When NaLi2BiBr6 in R3 is calculated with r2SCAN+rVV10, the in-plane (ab) electron effective mass is 0.86 mₑ and the electron effective mass me* along the c direction is 3.1 mₑ.

We ran r2SCAN+rVV10 on Cs2ZrI4Br2 in C2/m and found that its theoretical lowest direct bandgap is 2.27 eV and its bandgap calculated with spin–orbit coupling (SOC) is 2.07 eV.

We ran HSE06 on yttrium indium oxide in Pnma (+3% biaxial strain in the (001) plane) and found that its wavenumber of the lowest-lying optical phonon at the Brillouin zone centre (negative if imaginary) is 83.52 cm^-1.

We ran r2SCAN on the La5Si3(101) surface in I4/mcm (top layer half a plane of La, then La and Si) and found that its surface relaxation Δz of the outer La atoms (relative to the slab center, outward positive) is -0.40 Å.